DFT results

Calculations on Nb2CN in R-3m with AM05 yield a cell volume V (hexagonal axes) of 130.2 Å³ and a number of atoms in the cell of 12.

With DFT (PBEsol), we obtain for LaYBiTe in R3m a cell volume V (hexagonal axes, 12 atoms) of 378.4 Å³.

With r²SCANh, we obtain for BeZn8As6 in P21 a cell volume V of 562.2 Å³ and a number of atoms in the cell of 30.

With DFT (PBE), we obtain for ScPb2NbO6 in Amm2 a cell volume V of 287.7 Å³ and a number of formula units Z of 2.

Calculations on MgCd3Zn4O8 in R-3m with SevenNet-l3i5 (machine-learned potential) yield a cell volume V (hexagonal axes) of 550.3 Å³ and a number of formula units Z of 3.

Calculations on strontium hexafluorogermanate in Immm with r2SCAN meta-GGA yield a cell volume V (16 atoms) of 298.4 Å³ and a volume per atom of 18.65 Å³.

Calculations on NaBaZrTaO6 in F-43m with optB88-vdW yield a cell volume V of 556.4 Å³ and a number of formula units Z of 4.

With r2SCAN meta-GGA, we obtain for Cs2CaSnH6 in Amm2 a cell volume V of 401.0 Å³, a number of formula units Z of 2 and a volume per atom of 20.05 Å³.

Calculations on Sr3Al2Sb4 in C2/m with r²SCAN+rVV10 yield a cell volume V (18 atoms) of 569.3 Å³ and a volume per atom of 31.63 Å³.

Calculations on Al4AsBi3 in Pmm2 with DFT-LDA yield a cell volume V of 229.1 Å³ and a number of atoms in the cell of 8.

Calculations on TiW in Cmmm with r2SCAN meta-GGA yield a cell volume V of 64.21 Å³ and a number of atoms in the cell of 4.

With r2SCAN meta-GGA, we obtain for SrZnOTe in P63mc a cell volume V (Z = 2) of 187.6 Å³ and a volume per atom of 23.45 Å³.